Computed values

- Ta3NbO10 (#38): PET-OMat-S (machine-learned potential) conventional cell volume 497.6 Å³, number of atoms in the cell 28